compound, space group, method, result
C13H8Cu2N3O4, Cc, r2SCAN+rVV10, mh* along a 2.4 m_0
Gd3ONS2, C2/m, r²SCAN, valence-band hole effective mass at an angle of 7° to a 1.1 m_0; hole effective mass along b 1.6 m_0; mh at 7° to the (001) plane normal 8.6 m_0
monoclinic MnSbSe₂Cl, C2/m, r2SCAN+rVV10, hole effective mass along b 1.7 m_0; hole effective mass along a* 1.7 m_0; effective mass of holes in the c direction 9.9 m_0
alpha-praseodymium metaborate, -, r²SCAN, hole effective mass along a* 1.2 m_0; effective mass of holes in the c direction 5.0 m_0; hole effective mass along b 6.4 m_0
Eu2Si2O7, Pnma, r²SCAN, hole effective mass along b 1.6 m_0; effective mass of holes in the c direction 2.5 m_0; mh* along a 26 m_0
orthorhombic IrS₂ (iridium disulfide), Pnma, r²SCAN, hole effective mass along b 0.79 m_0; mh* along a 1.4 m_0; effective mass of holes in the c direction 3.4 m_0
triclinic SbS₈Cl₃, P1̄, r2SCAN+rVV10, hole mass mh at 13 degrees from [011̄] 0.95 m_0; hole mass mh at 26 degrees from [011] 6.2 m_0; hole effective mass at 4° from the normal to the bc plane 20 m_0
trigonal RbCrOsO₆, P312, r²SCAN, hole effective mass in the ab plane 2.0 m_0
triclinic C₃₃H₂₄N₄, P1, r2SCAN+rVV10, mh* along a 1.4 m_0
trigonal KLiMnBr₆, P312, r2SCAN+U+rVV10, hole effective mass in the ab plane 3.6 m_0; effective mass of holes in the c direction 8.9 m_0
hexagonal WTeSe, P6̄m2, r2SCAN+rVV10, hole effective mass in the ab plane 0.55 m_0; effective mass of holes in the c direction 7.6 m_0
rhombohedral Gd₂(CN₂)₃, R3̄c, r²SCAN, hole effective mass in the ab plane 4.0 m_0; effective mass of holes in the c direction 2.1 m_0
monoclinic La₂PdScO₆, C2/m, r²SCAN, hole effective mass along a* 4.6 m_0; effective mass of holes in the c direction 16 m_0; hole effective mass along b 16 m_0
triclinic K₂SnSi₆O₁₅, P1̄, r²SCAN, hole mass mh at 13 degrees from [111] 3.0 m_0; hole mass mh at 10 degrees from [11̄1] 4.4 m_0; hole mass mh at 22 degrees from [101̄] 26 m_0
monoclinic TiSn₂Se₆, C2/m, r2SCAN+rVV10, hole effective mass along b 0.20 m_0; hole effective mass at 23° from the c axis 0.79 m_0; hole mass mh at 10 degrees from [101] 1.7 m_0
monoclinic Y₂NiB₄O₁₀, P2₁/c, r2SCAN+U, hole effective mass along [101] 4.2 m_0; hole effective mass along b 6.3 m_0; valence-band hole effective mass at an angle of 24° to a 9.8 m_0
monoclinic CaSnP₄O₁₂, C2/c, r²SCAN, effective mass of holes in the c direction 1.8 m_0; hole effective mass along b 2.6 m_0
trigonal HfGeCl₆, P3̄1c, r2SCAN+rVV10, hole effective mass in the ab plane 3.4 m_0; effective mass of holes in the c direction 2.8 m_0
monoclinic MnSiS₄, C2/m, r2SCAN+rVV10, hole effective mass along b 0.26 m_0; hole effective mass at 8° from the c axis 0.82 m_0; hole effective mass at 8° from the normal to the bc plane 3.0 m_0
monoclinic LaTiF₇, P2₁/c, r²SCAN, hole effective mass along b 5.3 m_0
monoclinic AgIrF₅, C2/c, r²SCAN, hole effective mass at 3° from the normal to the bc plane 3.1 m_0; hole effective mass at 3° from the c axis 6.7 m_0
monoclinic K₅SnBi₃, P2₁/c, r2SCAN+rVV10, hole effective mass along b 0.22 m_0; hole effective mass along a* 1.7 m_0; effective mass of holes in the c direction 2.4 m_0
triclinic K₄InO₃, P1̄, r²SCAN, hole mass mh at 21 degrees from [101] 2.5 m_0; hole effective mass at 26° from the normal to the bc plane 10 m_0; hole mass 16° off the (010) normal 12 m_0
orthorhombic PbYCuSe₃, Cmcm, r²SCAN, mh* along a 0.56 m_0; hole effective mass along b 1.9 m_0; effective mass of holes in the c direction 1.9 m_0
CaFe2O4, Pnma, r2SCAN+U, hole effective mass along b 0.79 m_0; effective mass of holes in the c direction 2.5 m_0; mh* along a 38 m_0
AgMgF6, P-1, r²SCAN, hole effective mass along [011̄] 12 m_0
monoclinic Cs₂GaBSe₄, C2, r2SCAN+rVV10, mh at 11° to the (001) plane normal 1.1 m_0; valence-band hole effective mass at an angle of 11° to a 1.4 m_0
monoclinic Na₂CdUSe₄, P2/m, r2SCAN+rVV10, hole effective mass along b 0.62 m_0; valence-band hole effective mass at an angle of 9° to a 30 m_0
monoclinic Rb₂YGaBr₆, P2₁/c, r2SCAN+rVV10, hole effective mass at 9° from the normal to the bc plane 1.0 m_0; hole effective mass at 9° from the c axis 1.1 m_0; hole effective mass along b 1.6 m_0
CaBi4S7, Cm, r2SCAN+rVV10, valence-band hole effective mass at an angle of 5° to a 0.52 m_0; hole effective mass along b 0.59 m_0; mh at 5° to the (001) plane normal 0.79 m_0
monoclinic NaFeNbS₃, P2₁/m, r²SCAN, hole effective mass along b 0.49 m_0; hole mass mh at 4 degrees from [101] 7.2 m_0; hole mass mh at 16 degrees from [101̄] 33 m_0
tetragonal BaLaCuO₂(BO₃), P4bm, r²SCAN, hole effective mass in the ab plane 0.41 m_0